Computed values

hexagonal CuSbSr (space group P6₃/mmc, #194) / HSE06 / unit cell volume: 158.1 Å³ / number of formula units Z: 2 / volume per atom: 26.35 Å³
triclinic Be₆N₉Nb₂V (space group P1, #1) / r²SCAN / unit cell volume (18 atoms): 170.5 Å³
tetragonal MoNNb (space group P4/nmm, #129) / GGA-PBEsol / unit cell volume: 73.06 Å³ / number of formula units Z: 2
monoclinic ClPo (space group C2/m, #12) / r2SCAN+D3(BJ) / unit cell volume (Z = 8): 494.9 Å³ / volume per atom: 30.93 Å³
monoclinic Ac₂HO₂P (space group Cm, #8) / r2SCAN+D4 / unit cell volume (Z = 2): 229.9 Å³
trigonal MoNbSi₂ (space group P3m1, #156) / HSE06 / unit cell volume (Z = 2): 122.2 Å³
SiGe3S8 (space group I-42m) / LDA / unit cell volume: 488.6 Å³ / number of atoms in the cell: 24 / volume per atom: 20.36 Å³
cubic C₆Mn₂₀W₃ (space group Fm-3m, #225) / GGA-PBE / unit cell volume: 1162 Å³ / number of formula units Z: 4